ZrRh3B (Pm-3m), (100) facet, terminated by half a layer of ZrRh over Rh2B by r²SCAN → work function Φ 3.66 eV
CuAu-ordered GaSb0.5As0.5 (P-4m2), (001) facet, terminated by half a layer of Ga over As, from the bulk band edges by r2SCAN+rVV10 → conduction band minimum below the vacuum level 4.34 eV
Ag2Ga2TeSe3 (C2), Te monovacancy (VTe) by r2SCAN+rVV10 with HSE06 band edges → E_ZPL (electron capture, initial charge 0) 0.73 eV, relaxation energy for electron capture in charge state 0 0.93 eV
V6CN2 (P312) by r2SCAN+rVV10 → −ΔE for reaction with Mg(s) 0.00 eV per Mg atom, relative mass increase Δm/m_0 for the first Mg uptake step 0.0 %
EuTa2O6 (Pnma) by r²SCAN → shear modulus 84 GPa, Young's modulus (Y) 210 GPa
Ca2MgNiGa6 (P-3m1) by r²SCAN → formation energy from the elements -0.41 eV/atom
LiNb(PO4)2 (C2/m) by r²SCAN → closest P–O contact distance 1.48 angstrom, closest Li–O contact distance 1.78 angstrom, closest Nb–O contact distance 1.94 angstrom
MgAl2GeP4 (I-42m) by r²SCAN → volume 21.2 Å^3/atom
Cs2AgAuCl6 (I4/mmm), at T = 300 K by r2SCAN+rVV10 → 3rd-order/2nd-order force ratio in percent for thermal displacements with classical statistics 24, percent of heat-carrying phonon scattering due to four-phonon processes 22, coherence contribution to lattice thermal conductivity in percent 20
La8AgAuAl2 (I4/mmm), under +4.5% shear between [100] and [001] by PBEsol → lowest q = 0 optical phonon frequency ν_opt (minus sign if imaginary) 35.88 cm-1
Zn2CdTeO6 (R3) by PBEsol → conduction-band effective mass 0.21 m_e
orthorhombic germanium selenide, at T = 300 K by r2SCAN+rVV10 → median mean free path of heat-carrying phonons 24 nm, median v_g (heat carriers) 1.6 km s⁻¹, median phonon lifetime (heat-carrying modes) 13 ps
Fr3Ca2H7 (I4/mmm) by r²SCAN → calculated energy gap 3.17 eV
Y2MnO4(AsO4) (I-4m2), at T = 600 K by r2SCAN+U → κ_ph ∥ a 4.3 W/mK, b-axis lattice thermal conductivity 4.3 W/mK, κ_ph ∥ c 6.6 W/mK
ZnSO3 (Pnma) by r²SCAN → bulk modulus B 96 GPa
olivine lithium manganese phosphate by revPBE → formation energy from the elements -1.99 eV/atom